Crystal & Symmetry & Theory & Result \\
\hline
C2/c Bi2Se3O10(11-1) on F-43m ZnTe(110) & - & r2SCAN+rVV10 & work of separation 0.29 J/m²; shortest distance across 2.03 Å \\
C15H12N4 & P-1 & r2SCAN+rVV10 & nearest neighbours (C–H) 1.09 Å; nearest neighbours (C–N) 1.16 Å; nearest neighbours (C–C) 1.39 Å \\